Simulation summary

We ran r2SCAN+U on KV3O7 (space group C2/m, monoclinic) and found that its total magnetic moment per atom is 0.18 μB/atom.